DFT results

H1 Sc1 Se2 (space group Pmn21)
functional: r²SCAN+rVV10 shifted to the HSE06 gap
calculated E_onset − E_g: 0.77 eV
photon energy at which the direct absorption coefficient reaches 10 μm⁻¹: 2.79 eV
α_dir(589 nm): 0.00 per μm
limiting efficiency of a 0.5-micrometre-thick solar cell based on the direct absorption spectrum: 9.3 %

Pb2In3PaTe6 (space group C2/m)
functional: r²SCAN shifted to the HSE06 gap with spin–orbit coupling
calculated E_onset − E_g: 0.42 eV
photon energy at which the direct absorption coefficient reaches 10 μm⁻¹: 1.48 eV
α_dir(589 nm): 29 per μm
limiting efficiency of a 0.5-micrometre-thick solar cell based on the direct absorption spectrum: 19.6 %